Simulation summary

[r²SCAN+U] La5Mo4O16 (space group P1, triclinic): occupation n_2p per O atom = 4.8, O 2p-band center vs. VBM (occupied states) = -3.92 eV
[r2SCAN meta-GGA] Ba3YPd2O9 (space group P-3m1, trigonal): plasma frequency ω_p = 1.00 eV, square root of the mean-square Fermi velocity = 0.96 ×10⁵ m/s, ρ_0λ product = 50.9 ×10⁻¹⁶ Ω m², lowest free-carrier plasma energy = 0.99 eV, largest principal plasma frequency = 1.02 eV, ρλ product along the best axis = 46.2 ×10⁻¹⁶ Ω m²
[r2SCAN meta-GGA] Ag5BiS4 (space group Immm, orthorhombic): electron effective mass for density of states calculations = 1.1 m_e, effective density of states at the conduction band edge at 300 K = 3.1e+19 per cm³, spacing of the two lowest CBs = 0.68 eV, hole effective mass m_h* = 0.35 m_e, m*_DOS,h = 1.6 m_e, 300 K effective density of valence-band states N_V = 5.2e+19 per cm³
[r2SCAN meta-GGA] Ru3Os (space group P63/mmc, hexagonal): magnetic moment = 0.00 Bohr magnetons per atom
[r2SCAN meta-GGA] TaVGe (space group P4/nmm, tetragonal): plasma frequency ω_p = 3.48 eV, square root of the mean-square Fermi velocity = 3.93 ×10⁵ m/s, ρ_0λ product = 17.0 ×10⁻¹⁶ Ω m², lowest free-carrier plasma energy = 3.35 eV, largest principal plasma frequency = 3.74 eV, ρλ product along the best axis = 15.5 ×10⁻¹⁶ Ω m²
[r2SCAN meta-GGA] La3TaO7 (space group Cmmm, orthorhombic): volume = 15.4 Å^3/atom
[r²SCAN + spin-orbit coupling] C8H12FN7O3 (space group P-1, triclinic): valence-band spin splitting Δ_v = 0.00 meV, linear-in-k valence-band spin-splitting parameter = 0.00 eV Å, spin splitting of the conduction band = 0.00 meV, SOC-induced spin-splitting parameter α (conduction band) = 0.00 eV Å
[r²SCAN+U] Cu7V6O19 (space group P-1, triclinic): stiffness matrix element C24 = -6.3 GPa, stiffness matrix element C25 = 2.4 GPa, stiffness matrix element C26 = 2.8 GPa, stiffness matrix element C34 = 20.5 GPa, stiffness matrix element C35 = 9.6 GPa, stiffness matrix element C36 = 9.7 GPa
[r2SCAN meta-GGA] Ni5Pt6Ge (space group Immm): calculated E_g^SOC = 0.00 eV
[r2SCAN meta-GGA] MnCo2InC (space group P4/mmm, tetragonal): ε_2^inter(3 eV) = 12, ε_2^inter(5 eV) = 11
[HSE06 hybrid DFT] CrMnAs (space group P4/nmm): calculated E_gap = 0.00 eV
[HSE06 hybrid DFT] TlNiP3O9 (space group R3, rhombohedral): calculated E_gap = 5.88 eV
[r2SCAN meta-GGA] Sr2RhHfO6 (space group Fm-3m, cubic): closest Rh–O contact distance = 1.97 Å, closest Hf–O contact distance = 2.04 Å, closest Sr–O contact distance = 2.84 Å
[r2SCAN meta-GGA] Sr3Mg6Sn2Si3 (space group P63/m, hexagonal), (11-20) facet: E_vac − E_VBM = 2.50 eV
[r²SCAN+rVV10] AgNi(CN)4 (space group Cmcm, orthorhombic): maximum local moment m_max = 0.54 Bohr magnetons, magnetic polarization J = 0.00 T, energy gain of the FM state over the most stable alternative spin configuration = -4 meV per magnetic atom
[r2SCAN meta-GGA] Hf3ZrCN3 (space group P3m1, trigonal): room-temperature resistivity = 25.0 μΩ·cm
[r2SCAN meta-GGA] Ti6Nb2Pd (space group P-1, triclinic): EFG V_zz (Pd) = -2.54 ×10²¹ V/m², (V_xx − V_yy)/V_zz at the Pd site = 0.81, magnitude of C_Q(Pd) = 40.6 MHz, highest nuclear quadrupole resonance frequency of palladium = 11.1 MHz
[r2SCAN meta-GGA] MAX-phase Zr2InN: EPC constant λ = 0.42, relative contribution of the three lowest phonon branches to λ = 16 %, superconducting T_c = 0.54 K, superconducting critical temperature T_c (anisotropic calculation) = 0.57 K, McMillan superconducting critical temperature = 0.65 K, critical temperature T_c estimated with the Allen–Dynes equation = 0.66 K
[r2SCAN meta-GGA] La3Au2In9 (space group Immm): partial DOS of La 5d states at E_F per eV and La atom = 0.63, partial DOS of La 4f states at E_F per eV and La atom = 0.090, partial DOS of Au 5d states at E_F per eV and Au atom = 0.073, partial DOS of In 5s states at E_F per eV and In atom = 0.057, partial DOS of In 5p states at E_F per eV and In atom = 0.18
[r2SCAN meta-GGA] SrAg3Ge2 (space group C2/m, monoclinic): plasma frequency ω_p = 3.95 eV, square root of the mean-square Fermi velocity = 5.13 ×10⁵ m/s, ρ_0λ product = 17.5 ×10⁻¹⁶ Ω m², lowest free-carrier plasma energy = 3.10 eV, largest principal plasma frequency = 4.74 eV, ρλ product along the best axis = 12.5 ×10⁻¹⁶ Ω m²
[r2SCAN meta-GGA] Cr3Al (space group Fm-3m): calculated E_g^dir = 0.38 eV
[r2SCAN meta-GGA] amorphous Si61La30B9 oxide (remark: a learned potential made the glass): total dielectric constant (electronic + ionic) = 9.332
[r2SCAN meta-GGA] PtPdAuBi (space group F-43m, cubic), neutral palladium vacancy defect, 32-atom cell (remark: doubtful): electronic density of states near the Fermi level (within about 0.4 eV) = 0.363 states/eV per atom
[r2SCAN meta-GGA] YTeH (space group P-6m2, hexagonal), -2.4% uniaxial strain along [0001]: volume = 19.3 Å^3/atom
[r2SCAN meta-GGA] K2Ag2SeTe (space group P-6m2): minimum optical phonon frequency ω_min at the Γ point (imaginary modes negative) = 41.06 cm^-1
[HSE06 + spin-orbit coupling] Nb5Ga13 (space group Cmmm, orthorhombic), n-type conduction: thermopower at 300 K for a doping level of 1e+18 cm⁻³ = 9 uV/K, thermopower at 300 K for a doping level of 1e+19 cm⁻³ = 9 uV/K, thermopower at 300 K for a doping level of 1e+20 cm⁻³ = 9 uV/K
[r²SCAN+rVV10 with HSE06 band edges] cubic BaZrO3(100) deposited on tetragonal SnO(001): E_v(BaZrO3) - E_v(SnO) = -2.24 eV, E_c(BaZrO3) - E_c(SnO) = 2.20 eV
[r2SCAN meta-GGA] Hf2TiNi4As4 (space group Pm, monoclinic): stiffness matrix element C11 = 229 GPa, stiffness matrix element C12 = 103 GPa, stiffness matrix element C13 = 95.0 GPa, stiffness matrix element C22 = 235 GPa, stiffness matrix element C23 = 109 GPa, stiffness matrix element C33 = 277 GPa
[r2SCAN meta-GGA] ABW-type CsAlSiO4 (remark: signs depend on the cell's orientation): optical-phonon contribution to the Pockels tensor element r42 = 0.22 pm/V, optical-phonon contribution to the Pockels tensor element r23 = 0.20 pm/V, optical-phonon contribution to the Pockels tensor element r51 = -0.39 pm/V, optical-phonon contribution to the Pockels tensor element r33 = -0.22 pm/V, optical-phonon contribution to the Pockels tensor element r13 = -0.22 pm/V
[r2SCAN meta-GGA] AlV4S8 (space group R3m, rhombohedral) (remark: the magnetic order is undecided): maximum local moment m_max = 1.68 Bohr magnetons, magnetic polarization J = 0.05 T, energy gain of the FM state over the most stable alternative spin configuration = -2 meV per magnetic atom
[r2SCAN meta-GGA] PbPaF7 (space group P21/m, monoclinic): volume = 15.0 Å^3/atom
[HSE06 hybrid DFT] MnFeCoSn (space group Pmmm), on the lattice of MnCoRuSn: calculated E_gap = 0.00 eV